Computed values

Crystal & Symmetry & Theory & Mean Pd–neighbor distance (8 nearest neighbors) [Å] \\
\hline
Sc$_{9}$NiPd$_{2}$ intermetallic & Immm & r2SCAN meta-GGA & 2.843 \\